Computed values

Within DFT (r2SCAN), Ta<sub>5</sub>W<sub>4</sub>Au (P4/mmm, No. 123) is found to have a unscreened plasma energy of free electrons of 4.43 eV, a least unscreened plasma energy over polarisations of 3.51 eV, a lowest plasmon of 23.31 eV, a plasmonic quality −ε1/ε2 at 633 nm of 0.13, a sunlight absorbed by an opaque piece of 38 % and a daylight through a 10 nm film of 23 %. Within DFT (r2SCAN), gamma-brass Ir<sub>2</sub>Zn<sub>11</sub> is found to have a unscreened plasma energy of free electrons of 4.02 eV, a lowest plasmon of 14.74 eV, a sunlight absorbed by an opaque piece of 46 %, a daylight through a 10 nm film of 19 % and a mean interband ε2 from 800 to 2500 nm of 19. TiTaMn4 (F-43m) was studied in DFT (r2SCAN), where its unscreened plasma energy of free electrons equals 2.84 eV, its lowest plasmon equals 9.92 eV, its sunlight absorbed by an opaque piece equals 38 %, its daylight through a 10 nm film equals 15 % and its mean interband ε2 from 800 to 2500 nm equals 50. La<sub>2</sub>ScPd<sub>3</sub>Ge<sub>4</sub> (P-4m2, No. 115) was studied in DFT (r2SCAN), where its unscreened plasma energy of free electrons equals 3.47 eV, its least unscreened plasma energy over polarisations equals 1.62 eV, its lowest plasmon equals 13.73 eV, its sunlight absorbed by an opaque piece equals 46 %, its daylight through a 10 nm film equals 30 % and its width of hyperbolic range equals 0.00 eV. Mg<sub>2</sub>ZnIn (I4/mmm, No. 139) was studied in DFT (r2SCAN), where its unscreened plasma energy of free electrons equals 9.19 eV, its lowest plasmon equals 11.62 eV, its plasmonic quality −ε1/ε2 at 633 nm equals 0.76, its sunlight absorbed by an opaque piece equals 16 %, its daylight through a 10 nm film equals 13 % and its width of hyperbolic range equals 0.00 eV. Within DFT (r2SCAN), Sr2NiCuAl4 (Amm2) is found to have a unscreened plasma energy of free electrons of 4.25 eV, a least unscreened plasma energy over polarisations of 3.48 eV, a lowest plasmon of 12.50 eV, a plasmonic quality −ε1/ε2 at 633 nm of 0.01, a sunlight absorbed by an opaque piece of 43 % and a daylight through a 10 nm film of 36 %. Within DFT (r2SCAN), Mg6Ag5Ge (P2/m) is found to have a unscreened plasma energy of free electrons of 5.98 eV, a least unscreened plasma energy over polarisations of 5.48 eV, a lowest plasmon of 9.18 eV, a plasmonic quality −ε1/ε2 at 633 nm of 1.0, a sunlight absorbed by an opaque piece of 21 % and a daylight through a 10 nm film of 21 %. Within DFT (r2SCAN), TbAl<sub>2</sub> (Fd-3m, No. 227) is found to have a unscreened plasma energy of free electrons of 3.62 eV, a lowest plasmon of 14.66 eV, a sunlight absorbed by an opaque piece of 41 %, a daylight through a 10 nm film of 15 % and a mean interband ε2 from 800 to 2500 nm of 33. Within DFT (r2SCAN), CaY<sub>2</sub>Si<sub>6</sub> (P6/mmm, No. 191) is found to have a unscreened plasma energy of free electrons of 6.00 eV, a least unscreened plasma energy over polarisations of 4.25 eV, a lowest plasmon of 15.54 eV, a plasmonic quality −ε1/ε2 at 633 nm of 1.0, a sunlight absorbed by an opaque piece of 30 % and a daylight through a 10 nm film of 26 %. Within r²SCAN+rVV10, Ba<sub>3</sub>SnN (P6<sub>3</sub>/mmc, No. 194) is found to have a unscreened plasma energy of free electrons of 2.20 eV, a least unscreened plasma energy over polarisations of 1.83 eV, a lowest plasmon of 1.09 eV, a width of clear window above plasmon of 0.10 eV, a sunlight absorbed by an opaque piece of 66 % and a daylight through a 10 nm film of 48 %. Within DFT (r2SCAN), Sc2MgIr3 (Cmmm) is found to have a unscreened plasma energy of free electrons of 6.38 eV, a least unscreened plasma energy over polarisations of 6.26 eV, a lowest plasmon of 12.23 eV, a plasmonic quality −ε1/ε2 at 633 nm of 0.52, a sunlight absorbed by an opaque piece of 38 % and a daylight through a 10 nm film of 33 %. La<sub>2</sub>Pt<sub>3</sub>P (Fmmm, No. 69) was studied in DFT (r2SCAN), where its unscreened plasma energy of free electrons equals 2.17 eV, its least unscreened plasma energy over polarisations equals 2.04 eV, its lowest plasmon equals 13.02 eV, its plasmonic quality −ε1/ε2 at 633 nm equals 0.07, its sunlight absorbed by an opaque piece equals 47 % and its daylight through a 10 nm film equals 32 %. Within DFT (r2SCAN), YbNiGa<sub>2</sub> (Cmcm, No. 63) is found to have a unscreened plasma energy of free electrons of 4.03 eV, a least unscreened plasma energy over polarisations of 3.45 eV, a lowest plasmon of 14.27 eV, a plasmonic quality −ε1/ε2 at 633 nm of 0.15, a sunlight absorbed by an opaque piece of 40 % and a daylight through a 10 nm film of 28 %. Within DFT (r2SCAN), Ra<sub>2</sub>YIrO<sub>6</sub> (Fm-3m, No. 225) is found to have a unscreened plasma energy of free electrons of 1.57 eV, a lowest plasmon of 0.95 eV, a width of clear window above plasmon of 1.03 eV, a sunlight absorbed by an opaque piece of 79 %, a daylight through a 10 nm film of 75 % and a mean interband ε2 from 800 to 2500 nm of 0.36. VWCo<sub>6</sub> (P-6m2, No. 187) was studied in DFT (r2SCAN), where its unscreened plasma energy of free electrons equals 2.82 eV, its least unscreened plasma energy over polarisations equals 2.59 eV, its lowest plasmon equals 16.08 eV, its sunlight absorbed by an opaque piece equals 34 %, its daylight through a 10 nm film equals 6 % and its width of hyperbolic range equals 0.00 eV. ZrTa<sub>2</sub>Tc<sub>3</sub> (P4/mmm, No. 123) was studied in DFT (r2SCAN), where its unscreened plasma energy of free electrons equals 5.70 eV, its least unscreened plasma energy over polarisations equals 5.28 eV, its lowest plasmon equals 12.37 eV, its sunlight absorbed by an opaque piece equals 43 %, its daylight through a 10 nm film equals 11 % and its width of hyperbolic range equals 0.00 eV.